DFT results

| Crystal | Space group | Functional | Result |
|---|---|---|---|
| In3AlP2Sb2 | Pm | r2SCAN | conventional cell volume (8 atoms) 227.8 Å³ |
| HfIrCu4 | F-43m | PBEsol | conventional cell volume 309.4 Å³; number of atoms in the cell 24 |
| CaMg2Cu2 | I4/mmm | PET-MAD-S 1.6 (machine-learned potential) | conventional cell volume (Z = 2) 204.5 Å³; volume per atom 20.45 Å³ |
| In2TeSe | Fmmm | vdW-DF-cx | conventional cell volume 964.4 Å³; number of formula units Z 8; volume per atom 30.14 Å³ |
| ordered Hf0.5Zr0.5O2 | Cmmm | MACE-MPA-0 (machine-learned potential) | conventional cell volume (12 atoms) 156.5 Å³ |
| Mn2Ni4InSn | P4mm | r2SCAN | conventional cell volume 110.6 Å³; number of atoms in the cell 8 |
| zinc-blende HfC | F-43m | MS2 | conventional cell volume 125.1 Å³; number of formula units Z 4; volume per atom 15.64 Å³ |
| TlVF4 | P4/mbm | r2SCAN+U | conventional cell volume 184.1 Å³; number of formula units Z 2 |
| PdRhAg | P2/m | r2SCAN | conventional cell volume 91.28 Å³; number of formula units Z 2 |
| NaBeSb | P63/mmc | r2SCAN | conventional cell volume (6 atoms) 138.7 Å³; volume per atom 23.11 Å³ |
| Ni3Mo2N4 | R-3m | r2SCAN | conventional cell volume (hexagonal axes) 260.0 Å³; number of formula units Z 3 |
| RuPt2CuAl2 | P-4m2 | r2SCAN+SOC | conventional cell volume (Z = 1) 99.35 Å³; volume per atom 16.56 Å³ |
| YNiAs | P63/mmc | HSE06 | conventional cell volume 107.7 Å³; number of formula units Z 2 |
| La2Mg36O39 | P-4m2 | r2SCAN+U | conventional cell volume 769.2 Å³; number of atoms in the cell 77; volume per atom 9.990 Å³ |
| Cs2SnBrCl3I2 | Fmm2 | vdW-DF-C09 | conventional cell volume 1237 Å³; number of atoms in the cell 36 |
| In2Ge2O7 | Fd-3m | r2SCAN | conventional cell volume 928.2 Å³; number of formula units Z 8; volume per atom 10.55 Å³ |